Calculated properties

Task: estimate the r2SCAN+rVV10, averaged at 300 K result for orthorhombic CsAgBr₂ (Cmcm).
Answer: average hole effective mass 1.07 mₑ

Task: estimate the r2SCAN+rVV10, averaged at 300 K result for orthorhombic KLuZnPo₃ (Cmcm).
Answer: average hole effective mass 0.31 mₑ

Task: estimate the r2SCAN, averaged at 300 K result for orthorhombic MgZnAs₄ (F222).
Answer: average hole effective mass 0.34 mₑ

Q: What does r2SCAN+rVV10, averaged at 300 K give for tetragonal RbHg₂AsBr₂ (P4̄m2)?
A: The average hole effective mass is 0.41 mₑ.

Q: What does a calculation of effective masses (r2SCAN on HSE06's structure, without spin-orbit coupling) give for tetragonal Mg₃ScO₃N (P4/nmm)?
A: The average hole effective mass is 0.44 mₑ, the DOS effective mass of electrons mde is 0.56 mₑ, the effective electron mass mn* in the direction of lowest mass is 0.17 mₑ, the energy separation to the next conduction band at the CBM is 1.13 eV, the m*_DOS,h is 1.28 mₑ and the hole effective mass in the lightest direction is 0.29 mₑ.

Task: estimate the r2SCAN, averaged at 300 K result for rhombohedral SmSI (R3̄m).
Answer: average hole effective mass 0.89 mₑ

Q: What does r2SCAN+D4, averaged at 300 K give for monoclinic Bi₄HgS₂I₂ (C2/m)?
A: The average hole effective mass is 0.70 mₑ.

Task: estimate the r2SCAN, averaged at 300 K result for NaYS2 (R-3m).
Answer: average hole effective mass 1.13 mₑ

Task: estimate the r2SCAN+rVV10, averaged at 300 K result for orthorhombic SnOBr₂ (Immm).
Answer: average hole effective mass 2.047 mₑ

Task: estimate the r2SCAN, averaged at 300 K result for tetragonal Zn₂GeSe₄ (I4̄2m).
Answer: average hole effective mass 0.89 mₑ

Q: What does r2SCAN+D3, averaged at 300 K give for SbBr3 (R3)?
A: The average hole effective mass is 1.471 mₑ.

Q: What does a calculation of effective masses (r2SCAN on HSE06's structure, without spin-orbit coupling) give for orthorhombic Ca₃PbS₄ (Cmmm)?
A: The average hole effective mass is 0.84 mₑ, the DOS effective mass of electrons mde is 0.671 mₑ, the effective electron mass mn* in the direction of lowest mass is 0.378 mₑ, the largest principal value of the conduction-band effective mass tensor is 1.384 mₑ, the energy separation to the next conduction band at the CBM is 0.67 eV and the m*_DOS,h is 1.839 mₑ.

Q: What does r2SCAN, averaged at 300 K give for orthorhombic ZnIn₂Se₄ (zinc indium selenide) (Amm2)?
A: The average hole effective mass is 0.67 mₑ.

Q: What does r2SCAN, averaged at 300 K give for zinc-blende MnSe (F-43m)?
A: The average hole effective mass is 4.29 mₑ.

Q: What does a calculation of effective masses (r2SCAN on HSE06's structure, without spin-orbit coupling) give for rhombohedral ZnAlAsSe (R3m)?
A: The average hole effective mass is 0.53 mₑ, the DOS effective mass of electrons mde is 0.14 mₑ, the effective electron mass mn* in the direction of lowest mass is 0.14 mₑ, the largest principal value of the conduction-band effective mass tensor is 0.16 mₑ, the energy separation to the next conduction band at the CBM is 1.01 eV and the m*_DOS,h is 1.31 mₑ.

Task: estimate the r2SCAN+rVV10, averaged at 300 K result for tetragonal Bi₂O₂ICl (P4mm).
Answer: average hole effective mass 0.78 mₑ

Q: What does a calculation of effective masses (r2SCAN on HSE06's structure, without spin-orbit coupling) give for SrSnTeO6 (P312)?
A: The average hole effective mass is 6.76 mₑ, the DOS effective mass of electrons mde is 0.44 mₑ, the effective electron mass mn* in the direction of lowest mass is 0.40 mₑ, the largest principal value of the conduction-band effective mass tensor is 0.57 mₑ, the energy separation to the next conduction band at the CBM is 3.18 eV and the m*_DOS,h is 10.02 mₑ.

Task: estimate the r2SCAN+rVV10, averaged at 300 K result for beta-gallium(II) selenide (P6₃/mmc).
Answer: average hole effective mass 0.38 mₑ
In experiments on it, the hole mass is 0.8 m_e (hexagonal, in the basal plane).

Task: estimate the r2SCAN+D4, averaged at 300 K result for ScOI (P4/nmm).
Answer: average hole effective mass 0.59 mₑ

Q: What does r2SCAN, averaged at 300 K give for rhombohedral Ba₂BiNbO₆ (R3̄)?
A: The average hole effective mass is 0.43 mₑ.

Task: estimate the r2SCAN, averaged at 300 K result for tetragonal Ra₂SnO₄ (I4/mmm).
Answer: average hole effective mass 1.67 mₑ

Task: estimate the r2SCAN, averaged at 300 K result for orthorhombic CuAl₂SbSe₂ (Cmc2₁).
Answer: average hole effective mass 0.38 mₑ

Q: What does r2SCAN+rVV10, averaged at 300 K give for tetragonal Na₂CaSbH (P4/mmm)?
A: The average hole effective mass is 0.40 mₑ.

Q: What does r2SCAN, averaged at 300 K give for tetragonal Cs₂HgO₂ (I4/mmm)?
A: The average hole effective mass is 2.06 mₑ.